When InGa₄Al [C2/m] is calculated with r²SCAN, the field gradient Vzz (In) is -3.24 ×10²¹ V/m², the field gradient's asymmetry (In) is 0.35, the quadrupole coupling size (In) is 60.5 MHz, the highest NQR line (In) is 9.99 MHz, the field gradient Vzz (Al) is -1.73 ×10²¹ V/m² and the field gradient's asymmetry (Al) is 0.60. We ran r²SCAN on the neutral point defect V_Zn (site 6 of 7) in Zn₇S₅SeTe [R3m] (42-atom host supercell) (remark: doubtful) and found that its net spin moment of the cell is 0.252 μB and its largest spin moment on one atom is 0.060 μB. We ran r²SCAN with HSE06 band edges on the point defect N_O in Mg₅ZnO₆ [C2/m] (Wyckoff position 4i (0.25, 0, 0.75)) and found that its zero phonon line (electron capture at charge 0) is 3.36 eV, its relaxation energy (electron capture at charge 0) is 1.15 eV, its mean phonon energy (electron capture at charge 0) is 69 meV, its lower bound on the Huang Rhys factor (electron capture at charge 0) is 16.7 and its emission peak if radiative (electron capture at charge 0) is 2.21 eV. When SnS on SnS2 is calculated with r²SCAN+rVV10 with HSE06 band edges (remark: unreliable, as it has next to no gap), the electron barrier from the lower sheet into the upper is 1.69 eV. When Al in place of Si at the interface of NiSi2(111) on Si(111), type B (1.95×10¹⁴ per cm²) is calculated with HSE (remark: an idealized interface; the same calculation in r2SCAN failed its lab check), the segregation energy (from the interior of Si) is -1.73 eV, the segregation energy (from the interior of NiSi2) is 0.51 eV, the partition energy (inside NiSi2 less inside Si) is -2.24 eV and the shift of the electron barrier (doped less clean) is 0.15 eV. When the point defect V_Y in LaY₃O₆ [C2] (Wyckoff 4c, x = 0.25, y = 0.03, z = 0.53) is calculated with r²SCAN with HSE06 band edges, the unpaired electrons (charge +3) is 2, the unpaired electrons (charge +2) is 1, the unpaired electrons (charge 0) is 1, the unpaired electrons (charge -1) is 0.00, the unpaired electrons (charge -2) is 1 and the unpaired electrons (charge -3) is 0.00. When MgNb2Co3Sb3 [Imm2] is calculated with HSE, the calculated least direct gap is 1.52 eV. When Cs₂GeH₄ [P2₁/m] is calculated with r²SCAN + SOC, the valence spin splitting is 0.00 meV, the valence spin splitting coefficient α is 0.00 eV Å, the conduction spin splitting is 0.00 meV and the conduction spin splitting coefficient α is 0.00 eV Å. We ran r²SCAN on CdSnGeAsP [P1] (at 300 K) and found that its cubic forces at classical thermal displacements percent of harmonic is 18, its four phonon percent of heat carrying phonons scattering is 15 and its tunnelling percent of conductivity is 2. We ran r²SCAN+rVV10 shifted to the HSE06 gap on CH₅O₃P [P2₁/c] and found that its onset of direct absorption at 1 per μm is 8.47 eV, its calculated onset above band gap is 0.35 eV, its onset of direct absorption at 10 per μm is 9.54 eV, its direct absorption at 589 nm is 0.00 per μm and its efficiency of an ideal solar cell 0.5 μm thick by direct absorption is 0.0 %. When YPt₄In₄ [P6₃/mmc] is calculated with r²SCAN, the permittivity at 633 nm (ε1) is -5.3 and the permittivity at 633 nm (ε2) is 17. When Sn on In's site in Cu2In2SeS3 [C2] (in the growth that favours it most) is calculated with r²SCAN with HSE06 band edges, the formation energy with Fermi level at valence band top (charge +1) is -0.23 eV, the formation energy with Fermi level at valence band top (charge 0) is 0.82 eV and the formation energy with Fermi level at valence band top (charge -1) is 2.09 eV. When C₄H₉NO₄Se [Pc] is calculated with r²SCAN+D3(BJ)-ATM (remark: doubtful), the mean electron mass is 2.73 m_e. We ran LDA on LaGaIn₂O₆ [R3̄] and found that its lowest optical phonon at the zone centre (negative if imaginary) is 105.2 cm⁻¹. When La3CuGeS7 [P63] (at 600 K) is calculated with r²SCAN, the cubic forces at classical thermal displacements percent of harmonic is 25, the four phonon percent of heat carrying phonons scattering is 9 and the tunnelling percent of conductivity is 16. We ran HSE on Ba₆As₂PCl₃ [C2/m] and found that its calculated least direct gap is 1.76 eV and its calculated band gap with spin-orbit coupling is 1.71 eV. When p-type conduction in Sr₂GeO₄ [Fddd] is calculated with HSE06 + SOC, the Seebeck coefficient at 900 K (doping 1e+18 per cm³) is 824 μV/K, the Seebeck coefficient at 900 K (doping 1e+19 per cm³) is 626 μV/K, the Seebeck coefficient at 900 K (doping 1e+20 per cm³) is 427 μV/K and the Seebeck coefficient at 900 K (doping 1e+21 per cm³) is 230 μV/K. We ran r²SCAN on SrAg7Al5 [Imm2] and found that its shear modulus is 34.1 GPa, its Young's modulus is 90.6 GPa, its Poisson ratio is 0.33, its density is 6.91 g/cm³, its hydrostatic bulk modulus is 87.6 GPa and its universal anisotropy index is 0.70. We ran N12 on BeCdO₂ [P4̄m2] (remark: without LO-TO splitting) and found that its top optical phonon is 747 cm-1. We ran r²SCAN with HSE06 band edges on the point defect Co_Hf in CuInHfS₄ [Imma] and found that its transition level above valence band (0/-1) is 0.02 eV, its transition level below conduction band (0/-1) is 1.28 eV, its transition level above valence band (-1/-2) is 1.18 eV and its transition level below conduction band (-1/-2) is 0.11 eV. When VCrPt₆ [P4/mmm] is calculated with r²SCAN, the energy of formation is -0.45 eV/atom. We ran r²SCAN on YAu₄In [P4/mmm] and found that its reflectance (450 nm) is 49 %, its reflectance (550 nm) is 70 %, its reflectance (633 nm) is 73 % and its reflectance (650 nm) is 74 %. When Mg₂VO₃ [P3̄m1] is calculated with Meep, on r²SCAN+U with the gap of HSE06, the wire grid's extinction ratio at 193 nm is 2.2 dB and the wire grid's transmittance at 193 nm is 84 %. We ran r²SCAN on MnInTiTe3 [P21/m] (remark: With all its spins parallel, the crystal lies 31 meV per spin above this order in r2SCAN+rVV10, which is far less than in the model. So its spins don't follow the model, and none of these values can be relied on) and found that its Neel temperature is 170 K, its mean field temperature is 528 K and its Curie Weiss temperature is -305 K.